Calculated properties

crystal & space group & theory & absorption of a small sphere in water (400 to 700 nm) [μm²/μm³] & absorption of a small sphere in water (700 to 1350 nm) [μm²/μm³] \\
\hline
SrTa2Ir2 & I4/mmm, no. 139 & DFT-r2SCAN & 13 & 8.3 \\
LaMgPd2Ge2 & P-3m1, no. 164 & DFT-r2SCAN & 24 & 7.9 \\
Mg2Hf2Rh3 & R-3m, no. 166 & DFT-r2SCAN & 20 & 6.9 \\
La2Ni3Ga4Al & P-4m2, no. 115 & DFT-r2SCAN & 19 & 5.8 \\